1. Hf₈Pd (I4/mmm): r²SCAN conventional cell volume 383.1 Å³, number of atoms in the cell 18
2. RaGe₄O₉ (P321): r²SCAN conventional cell volume 571.6 Å³, number of atoms in the cell 42, volume per atom 13.61 Å³